Computed values

- GaLa4SeS2 [P2/m]: r²SCAN+rVV10 volume of the conventional unit cell (8 atoms) 219.7 Å³
- Cd4MgGe2Te4Se3 [P3m1]: DFT-r2SCAN unit cell volume (14 atoms) 418.2 Å³
- MoNbH2 [P-6m2]: DFT-r2SCAN unit cell volume 37.52 Å³, number of atoms in the cell 4
- ZrHfBSi [P4/mmm]: DFT (LDA) cell volume (Z = 1) 64.49 Å³